First-principles data

When monoclinic K₃PrTm₂Te₆ (C2/m, monoclinic) is calculated with r2SCAN+rVV10 (remark: 4f levels left out), the energy above the ground-state hull is 5 meV atom⁻¹, the density is 5.36 g/cm^3 and the SOC-corrected formation energy is -1.625 eV atom⁻¹.

When rhombohedral scandium(III) telluride (R3̄, rhombohedral) is calculated with r2SCAN+rVV10, the energy above the ground-state hull is 0.0 meV atom⁻¹, the atomization energy per atom is 4.63 eV atom⁻¹, the density is 5.24 g/cm^3 and the SOC-corrected formation energy is -1.433 eV atom⁻¹. In the lab, Sc2Te3 (phase not stated) shows a cohesive energy of 4.38 eV per atom (heats of formation) and a density of 5.29 g/cm³.